Computed values

- Al₄RhScSn (space group #123), +1% biaxial strain parallel to (100): r²SCAN D(E) averaged from about 0.2 eV below to about 0.2 eV above E_F 0.304 states/eV per atom, energy difference ΔE with respect to the unstrained lattice 2.646 meV/atom, average of the two in-plane principal stresses (tension taken as positive) 2.264 GPa
- TaZr₅ (space group #189): LDA (VWN) D(E) averaged from about 0.2 eV below to about 0.2 eV above E_F 1.367 states/eV per atom
- In2CoNiSb2 (space group R3m), (11-20) surface, 8.7 Å film: HSE12 D(E) averaged from about 0.2 eV below to about 0.2 eV above E_F 0.352 states/eV per atom
- CaZn (space group #221): LDA (VWN) D(E) averaged from about 0.2 eV below to about 0.2 eV above E_F 0.688 states/eV per atom, avg. Fermi velocity v_F 5.964 10⁵ m/s